Computed values

According to r2SCAN, Heusler Ni2TiIn has a plasma energy of 3.9 eV, a root mean square Fermi speed of 0.31 ×10⁶ m/s, a coupling weighted logarithmic mean phonon energy of 10 meV, a coupling weighted root mean square phonon energy of 14 meV, a lambda times mean square phonon energy of 130 meV² and a phonon energy below which half of lambda lies of 9.6 meV.
At the HSE06 level, Y3NiZn2Al3 (P-62m, hexagonal) (+2% uniaxial strain along [0001], other dimensions held) shows a density of states within about 0.2 eV of the Fermi level of 0.398 states/eV per atom.
According to r2SCAN, Ti4Ir7Si6 (Im-3m) (remark: metallic, and in good metals electrons carry most of the heat) has a bulk over shear modulus of 2.19, a longitudinal sound speed of 5.73 km/s, a transverse sound speed of 3.05 km/s, a mean sound speed of 3.41 km/s, a Debye temperature of 417 K and a minimum lattice thermal conductivity of 1.1 W/(m K).
According to r²SCAN+U+rVV10, Ca2FeO3Br (P4/nmm, tetragonal) has a bulk over shear modulus of 1.49, a longitudinal sound speed of 5.13 km/s, a transverse sound speed of 3.05 km/s, a mean sound speed of 3.38 km/s, a Debye temperature of 405 K and a minimum lattice thermal conductivity of 1.0 W/(m K).
At the r2SCAN level, TaPtSi (Pnma, orthorhombic) shows a shear modulus of 82.4 GPa, a Young's modulus of 222 GPa, a Poisson ratio of 0.35, a density of 14.8 g/cm³, a hydrostatic bulk modulus of 240 GPa and a universal anisotropy index of 0.14.
At the r2SCAN level, TiCoPdZn (P4mm, tetragonal) shows a site moments (Ti) of -0.19 μB, a site moments (Co) of 1.37 μB and a site moments (Pd) of 0.03 μB.
At the r2SCAN level, Pd4Pt2Ag (R-3m, rhombohedral) shows an absorption of a small sphere in water (400 to 700 nm) of 15 μm²/μm³ and an absorption of a small sphere in water (700 to 1350 nm) of 2.8 μm²/μm³.
According to PET-OMat-S+D3(BJ) (machine-learned potential), LuAlBr5Cl (P1, triclinic) has a shear modulus (Hill average) of 8.14 GPa, a Young's modulus (Hill average) of 20.83 GPa, a highest zone-centre vibration of the computed cell of 320.2 cm⁻¹, an energy of mixing from LuAlCl6 and LuAlBr6 in the C2 structure of 0.766 meV/atom and a Poisson's ratio (Hill average) of 0.279.
According to HSE06, a tin substitutional on gallium (SnGa) in AgGaSiS4 (I-4, tetragonal) has a transition level above valence band (+1/0) of 2.16 eV, a transition level below conduction band (+1/0) of 1.40 eV, a transition level above valence band (0/-1) of 2.22 eV and a transition level below conduction band (0/-1) of 1.33 eV.
According to r2SCAN, Li4P4O8N4H4·4H2O (P-1, triclinic) has an electron density of states mass of 0.59 m_e, an effective density of conduction states at 300 K of 1.1e+19 per cm³, a distance to the next conduction band of 1.67 eV, a hole mass of 48 m_e, a hole density of states mass of 18 m_e and an effective density of valence states at 300 K of 1.9e+21 per cm³.
At the HSE06 level, Ba2BiCuS5 (Cmc21) shows a computed least direct gap of 0.49 eV.
According to r²SCAN+rVV10, Rb3PbMg2Cl9 (P-3m1, trigonal) has a volume of 28 Å³/atom.
At the HSE06 level, a Sc2W2C3(001) slab (C2/m, monoclinic) (10.3 Å film) shows a computed band gap of 0.0 eV.
According to r2SCAN, ordered Mg0.8Zn0.2O (R3m, rhombohedral) (remark: without LO-TO splitting) has a highest zone-center phonon frequency of 680 cm-1.
According to r²SCAN+rVV10, cubic CuAu3(110) deposited on cubic GaN(110) (remark: this method failed a lab check: work of separation) has a work of separation of 1.88 J/m².
At the r2SCAN level, delafossite copper aluminum dioxide (R-3m, rhombohedral) shows a band gap's slope at 300 K (by thermal expansion) of -0.03 meV/K, a band gap's zero point shift (by thermal expansion) of -35 meV and a band gap's shift at 300 K (by thermal expansion) of -35 meV.